{"compound": "Ti5CuIn4", "space_group": "#123", "method": "DFT-r2SCAN", "ΔE_hull [meV per atom]": 27, "E_coh per atom [eV atom⁻¹]": 3.91, "mass density [g/cm^3]": 6.99}
{"compound": "HfO2(011) [Pbca]/face-centered cubic Au(111) junction", "method": "r²SCAN+rVV10", "remark": "this method missed its lab check", "film-normal component of the film material's bulk static dielectric tensor": 19.6, "electronic contribution to the film material's bulk dielectric constant along the normal": 4.79}
{"compound": "Y2AgSi", "space_group": "#38", "method": "DFT-HSE06", "aggregate shear-wave velocity V_S [km s⁻¹]": 2.925, "elastic Debye temperature θ_D [K]": 335.4}
{"compound": "NbV2In3", "space_group": "#12", "method": "PET-OMAD-S (machine-learned potential)", "lowest Γ-point phonon frequency excluding acoustic modes (imaginary reported as negative) [cm-1]": 91.07}